Formula & Symmetry & Functional & 450 nm reflectance [%] & 550 nm reflectance [%] & 633 nm reflectance [%] & 650 nm reflectance [%] \\
\hline
Ca$_{2}$MgPt$_{3}$Ga$_{4}$ intermetallic & P$\bar{4}$m2 & r²SCAN & 55 & 68 & 71 & 71 \\
LaSc$_{3}$Al$_{4}$ intermetallic & Pmma & r²SCAN & 56 & 55 & 57 & 57 \\
La2RuAgN & P4/mmm & r²SCAN & 46 & 57 & 60 & 59 \\
ScNi$_{4}$Ga intermetallic & Cmmm & r²SCAN & 53 & 60 & 63 & 63 \\
TmIn & Pm-3m & r²SCAN & 66 & 61 & 61 & 62 \\
Sr5Zn4Ga & P4/mmm & r²SCAN & 64 & 63 & 62 & 61 \\
strontium silver indium germanide Sr$_{2}$Ag$_{4}$InGe$_{3}$ & P$\bar{4}$m2 & r²SCAN & 34 & 53 & 68 & 68 \\
Sc$_{6}$RuBi$_{2}$ intermetallic & P$\bar{6}$2m & r²SCAN & 45 & 38 & 38 & 39 \\
AgZnIn3 & P21/m & r²SCAN & 84 & 84 & 85 & 85 \\
HfVCo intermetallic & Imma & r²SCAN & 58 & 60 & 61 & 61 \\
strontium nickel phosphide SrNiP & P6$_{3}$/mmc & r²SCAN & 33 & 54 & 50 & 51 \\
Ba$_{4}$SrSb$_{3}$O$_{12}$ & Im$\bar{3}$m & r²SCAN & 12 & 10 & 9 & 8 \\
CoPd4Cu & P4/mmm & r²SCAN & 61 & 69 & 71 & 72 \\
YNi2B2C & I4/mmm & r²SCAN & 53 & 49 & 52 & 52 \\
Hf2S & P63/mmc & r²SCAN & 47 & 49 & 51 & 51 \\
scandium tin nitride Sc$_{3}$SnN & Cmmm & r²SCAN & 38 & 45 & 44 & 43 \\
Sc$_{3}$Zn$_{2}$In$_{4}$ intermetallic & C2/m & r²SCAN & 48 & 50 & 52 & 52 \\
Ag$_{2}$CuSbTe$_{4}$ & I$\bar{4}$2m & r²SCAN+rVV10 & 33 & 34 & 29 & 29 \\
Rh$_{4}$ZnAl$_{3}$ intermetallic & Pmmm & r²SCAN & 49 & 50 & 51 & 51 \\
YZr$_{2}$Ti$_{2}$ intermetallic & P4/mbm & r²SCAN & 58 & 59 & 59 & 59 \\
Pt3Cu4 & Imm2 & r²SCAN & 59 & 64 & 68 & 68 \\
SrPt$_{4}$Ga$_{6}$ intermetallic & P$\bar{6}$m2 & r²SCAN & 53 & 66 & 69 & 70 \\
TaMnFeGa intermetallic & F$\bar{4}$3m & r²SCAN & 50 & 48 & 48 & 48 \\
Ca$_{2}$PdAl$_{7}$ intermetallic & P$\bar{4}$m2 & r²SCAN & 63 & 61 & 59 & 59 \\
scandium hafnium arsenide Sc$_{2}$HfAs$_{2}$ & P4/mbm & r²SCAN & 40 & 45 & 45 & 45 \\
Sc4AsTeSe2 & P2/m & r²SCAN & 26 & 24 & 24 & 25 \\
yttrium nickel antimonide YNiSb & P6$_{3}$mc & r²SCAN & 44 & 52 & 56 & 55 \\
Ba2CaZn6 & P6/mmm & r²SCAN & 52 & 66 & 71 & 71 \\
cerium magnesium germanide Ce$_{6}$Mg$_{23}$Ge & Fm$\bar{3}$m & r²SCAN & 63 & 59 & 61 & 61 \\
ordered Hf$_{0.5}$Zr$_{4.5}$Sn & P4/mmm & r²SCAN & 51 & 55 & 56 & 56 \\
Zr$_{2}$Ni$_{3}$Al$_{5}$ intermetallic & Cmc2$_{1}$ & r²SCAN & 46 & 51 & 54 & 54 \\
zirconium ruthenium zinc silicide Zr$_{2}$Ru$_{5}$ZnSi$_{2}$ & P4/mbm & r²SCAN & 51 & 51 & 52 & 52 \\